crystal & space group & functional & result \\
\hline
Ba3Ga4Ge4 & C2/m & r2SCAN meta-GGA & plasma energy ħω_p 2.85 eV; root-mean-square Fermi velocity 5.60 ×10⁵ m/s; ρ0λ product 36.8 ×10⁻¹⁶ Ω m²; smallest principal plasma frequency 2.16 eV; maximum plasma frequency 3.50 eV; product of resistivity and electron mean free path along the most favourable axis 28.8 ×10⁻¹⁶ Ω m² \\
Zr6RuTe2 & P-62m & r2SCAN meta-GGA & plasma energy ħω_p 3.49 eV; root-mean-square Fermi velocity 3.90 ×10⁵ m/s; ρ0λ product 16.6 ×10⁻¹⁶ Ω m²; smallest principal plasma frequency 2.10 eV; maximum plasma frequency 5.25 eV; product of resistivity and electron mean free path along the most favourable axis 7.55 ×10⁻¹⁶ Ω m² \\
Ti8Co2Bi & C2/m & r2SCAN meta-GGA & plasma energy ħω_p 1.64 eV; root-mean-square Fermi velocity 1.47 ×10⁵ m/s; ρ0λ product 29.5 ×10⁻¹⁶ Ω m²; smallest principal plasma frequency 1.53 eV; maximum plasma frequency 1.77 eV; product of resistivity and electron mean free path along the most favourable axis 26.2 ×10⁻¹⁶ Ω m² \\
UPTe & I4/mmm & r2SCAN meta-GGA & plasma energy ħω_p 2.17 eV; root-mean-square Fermi velocity 3.90 ×10⁵ m/s; ρ0λ product 43.8 ×10⁻¹⁶ Ω m²; smallest principal plasma frequency 1.02 eV; maximum plasma frequency 2.56 eV; product of resistivity and electron mean free path along the most favourable axis 31.4 ×10⁻¹⁶ Ω m² \\
BaLa4Mn5O15 & C2/m & r2SCAN+U & plasma energy ħω_p 3.10 eV; root-mean-square Fermi velocity 7.51 ×10⁵ m/s; ρ0λ product 39.8 ×10⁻¹⁶ Ω m²; smallest principal plasma frequency 2.91 eV; maximum plasma frequency 3.19 eV; product of resistivity and electron mean free path along the most favourable axis 37.9 ×10⁻¹⁶ Ω m² \\
SrCu6Ge2 & P4/mmm & r2SCAN meta-GGA & plasma energy ħω_p 5.46 eV; root-mean-square Fermi velocity 7.83 ×10⁵ m/s; ρ0λ product 13.3 ×10⁻¹⁶ Ω m²; smallest principal plasma frequency 4.97 eV; maximum plasma frequency 5.69 eV; product of resistivity and electron mean free path along the most favourable axis 12.1 ×10⁻¹⁶ Ω m² \\
Mg2Ir2Zn & Immm & r2SCAN meta-GGA & plasma energy ħω_p 4.56 eV; root-mean-square Fermi velocity 5.65 ×10⁵ m/s; ρ0λ product 14.9 ×10⁻¹⁶ Ω m²; smallest principal plasma frequency 2.03 eV; maximum plasma frequency 5.59 eV; product of resistivity and electron mean free path along the most favourable axis 10.3 ×10⁻¹⁶ Ω m² \\
Sr3Pd4Zn4 & I-43m & r2SCAN meta-GGA & plasma energy ħω_p 3.65 eV; root-mean-square Fermi velocity 4.19 ×10⁵ m/s; ρ0λ product 18.4 ×10⁻¹⁶ Ω m² \\
ScPd6Au2 & P42/mnm & r2SCAN meta-GGA & plasma energy ħω_p 4.21 eV; root-mean-square Fermi velocity 4.71 ×10⁵ m/s; ρ0λ product 15.7 ×10⁻¹⁶ Ω m²; smallest principal plasma frequency 3.68 eV; maximum plasma frequency 4.46 eV; product of resistivity and electron mean free path along the most favourable axis 14.4 ×10⁻¹⁶ Ω m² \\
Cu2TeS & R3m & r2SCAN meta-GGA & plasma energy ħω_p 4.96 eV; root-mean-square Fermi velocity 4.85 ×10⁵ m/s; ρ0λ product 10.1 ×10⁻¹⁶ Ω m²; smallest principal plasma frequency 4.21 eV; maximum plasma frequency 5.29 eV; product of resistivity and electron mean free path along the most favourable axis 9.02 ×10⁻¹⁶ Ω m² \\
TiVSb & Pmmn & r2SCAN meta-GGA & plasma energy ħω_p 1.49 eV; root-mean-square Fermi velocity 1.92 ×10⁵ m/s; ρ0λ product 46.2 ×10⁻¹⁶ Ω m²; smallest principal plasma frequency 1.27 eV; maximum plasma frequency 1.67 eV; product of resistivity and electron mean free path along the most favourable axis 35.8 ×10⁻¹⁶ Ω m² \\
perovskite-type YRh3B & Pm-3m & r2SCAN meta-GGA & plasma energy ħω_p 3.54 eV; root-mean-square Fermi velocity 3.42 ×10⁵ m/s; ρ0λ product 15.3 ×10⁻¹⁶ Ω m²; current spin polarization -30 % \\
CaLaAgAl & F-43m & r2SCAN meta-GGA & plasma energy ħω_p 4.04 eV; root-mean-square Fermi velocity 4.80 ×10⁵ m/s; ρ0λ product 15.6 ×10⁻¹⁶ Ω m² \\
ScTiS & P4/nmm & r2SCAN meta-GGA & plasma energy ħω_p 1.54 eV; root-mean-square Fermi velocity 2.71 ×10⁵ m/s; ρ0λ product 65.2 ×10⁻¹⁶ Ω m² \\
Y4RhIn & F-43m & r2SCAN meta-GGA & plasma energy ħω_p 1.13 eV; root-mean-square Fermi velocity 1.69 ×10⁵ m/s; ρ0λ product 71.1 ×10⁻¹⁶ Ω m² \\
Ag3In5 & P63/mcm & r2SCAN meta-GGA & plasma energy ħω_p 6.00 eV; root-mean-square Fermi velocity 9.82 ×10⁵ m/s; ρ0λ product 14.6 ×10⁻¹⁶ Ω m²; smallest principal plasma frequency 5.13 eV; maximum plasma frequency 6.39 eV; product of resistivity and electron mean free path along the most favourable axis 13.1 ×10⁻¹⁶ Ω m² \\
Au3In2Si & Cmcm & r2SCAN meta-GGA & plasma energy ħω_p 5.60 eV; root-mean-square Fermi velocity 9.54 ×10⁵ m/s; ρ0λ product 15.9 ×10⁻¹⁶ Ω m²; smallest principal plasma frequency 5.39 eV; maximum plasma frequency 5.89 eV; product of resistivity and electron mean free path along the most favourable axis 14.9 ×10⁻¹⁶ Ω m² \\
Mg3Pd2AgIn3 & P-62m & r2SCAN meta-GGA & plasma energy ħω_p 5.73 eV; root-mean-square Fermi velocity 8.89 ×10⁵ m/s; ρ0λ product 14.5 ×10⁻¹⁶ Ω m²; smallest principal plasma frequency 5.64 eV; maximum plasma frequency 5.78 eV; product of resistivity and electron mean free path along the most favourable axis 13.7 ×10⁻¹⁶ Ω m² \\
Sr3Zn2Ge2 & C2/m & r2SCAN meta-GGA & plasma energy ħω_p 2.62 eV; root-mean-square Fermi velocity 3.96 ×10⁵ m/s; ρ0λ product 31.3 ×10⁻¹⁶ Ω m²; smallest principal plasma frequency 1.77 eV; maximum plasma frequency 3.08 eV; product of resistivity and electron mean free path along the most favourable axis 22.0 ×10⁻¹⁶ Ω m² \\
CoPd6Pt & C2/m & r2SCAN meta-GGA & plasma energy ħω_p 4.40 eV; root-mean-square Fermi velocity 3.08 ×10⁵ m/s; ρ0λ product 10.2 ×10⁻¹⁶ Ω m²; smallest principal plasma frequency 4.15 eV; maximum plasma frequency 4.57 eV; product of resistivity and electron mean free path along the most favourable axis 9.55 ×10⁻¹⁶ Ω m² \\
Au6GaSn & R-3 & r2SCAN meta-GGA & plasma energy ħω_p 5.64 eV; root-mean-square Fermi velocity 10.2 ×10⁵ m/s; ρ0λ product 17.4 ×10⁻¹⁶ Ω m² \\
V4Cr3Fe & P4/mmm & r2SCAN meta-GGA & plasma energy ħω_p 4.83 eV; root-mean-square Fermi velocity 4.23 ×10⁵ m/s; ρ0λ product 10.2 ×10⁻¹⁶ Ω m²; smallest principal plasma frequency 4.71 eV; maximum plasma frequency 5.06 eV; product of resistivity and electron mean free path along the most favourable axis 9.93 ×10⁻¹⁶ Ω m² \\
MgHfFe4 & F-43m & r2SCAN meta-GGA & plasma energy ħω_p 3.79 eV; root-mean-square Fermi velocity 2.49 ×10⁵ m/s; ρ0λ product 11.4 ×10⁻¹⁶ Ω m²; current spin polarization 43 % \\
LaYAgAu & F-43m & r2SCAN meta-GGA & plasma energy ħω_p 4.43 eV; root-mean-square Fermi velocity 5.55 ×10⁵ m/s; ρ0λ product 14.5 ×10⁻¹⁶ Ω m² \\
Y8Sc & I4/mmm & r2SCAN meta-GGA & plasma energy ħω_p 1.58 eV; root-mean-square Fermi velocity 1.72 ×10⁵ m/s; ρ0λ product 37.2 ×10⁻¹⁶ Ω m²; smallest principal plasma frequency 1.41 eV; maximum plasma frequency 1.88 eV; product of resistivity and electron mean free path along the most favourable axis 25.9 ×10⁻¹⁶ Ω m² \\
Rh2IrZn5 & I4/mmm & r2SCAN meta-GGA & plasma energy ħω_p 4.66 eV; root-mean-square Fermi velocity 6.13 ×10⁵ m/s; ρ0λ product 14.6 ×10⁻¹⁶ Ω m²; smallest principal plasma frequency 4.17 eV; maximum plasma frequency 5.52 eV; product of resistivity and electron mean free path along the most favourable axis 11.2 ×10⁻¹⁶ Ω m² \\
Y2Ni4InGa3 & P-4m2 & r2SCAN meta-GGA & plasma energy ħω_p 4.61 eV; root-mean-square Fermi velocity 4.36 ×10⁵ m/s; ρ0λ product 11.1 ×10⁻¹⁶ Ω m²; smallest principal plasma frequency 3.80 eV; maximum plasma frequency 4.97 eV; product of resistivity and electron mean free path along the most favourable axis 9.48 ×10⁻¹⁶ Ω m² \\
SrLaGe3 & Cmcm & r2SCAN meta-GGA & plasma energy ħω_p 2.97 eV; root-mean-square Fermi velocity 4.26 ×10⁵ m/s; ρ0λ product 25.8 ×10⁻¹⁶ Ω m²; smallest principal plasma frequency 2.15 eV; maximum plasma frequency 3.85 eV; product of resistivity and electron mean free path along the most favourable axis 16.8 ×10⁻¹⁶ Ω m² \\
CoNiGa2 & P4/mmm & r2SCAN meta-GGA & plasma energy ħω_p 6.19 eV; root-mean-square Fermi velocity 7.03 ×10⁵ m/s; ρ0λ product 9.46 ×10⁻¹⁶ Ω m²; smallest principal plasma frequency 5.62 eV; maximum plasma frequency 6.45 eV; product of resistivity and electron mean free path along the most favourable axis 8.64 ×10⁻¹⁶ Ω m² \\
Ti5CN4 & R-3m & r2SCAN meta-GGA & plasma energy ħω_p 6.33 eV; root-mean-square Fermi velocity 6.26 ×10⁵ m/s; ρ0λ product 8.06 ×10⁻¹⁶ Ω m²; smallest principal plasma frequency 6.03 eV; maximum plasma frequency 6.47 eV; product of resistivity and electron mean free path along the most favourable axis 7.71 ×10⁻¹⁶ Ω m² \\
Cu2MnS3 & C2/m & r2SCAN meta-GGA & plasma energy ħω_p 2.10 eV; root-mean-square Fermi velocity 2.67 ×10⁵ m/s; ρ0λ product 31.9 ×10⁻¹⁶ Ω m²; smallest principal plasma frequency 1.37 eV; maximum plasma frequency 2.70 eV; product of resistivity and electron mean free path along the most favourable axis 20.1 ×10⁻¹⁶ Ω m² \\
Pd2PtBi6 & P-31m & r2SCAN+rVV10 & plasma energy ħω_p 4.25 eV; root-mean-square Fermi velocity 6.05 ×10⁵ m/s; ρ0λ product 17.9 ×10⁻¹⁶ Ω m²; smallest principal plasma frequency 4.19 eV; maximum plasma frequency 4.38 eV; product of resistivity and electron mean free path along the most favourable axis 17.3 ×10⁻¹⁶ Ω m² \\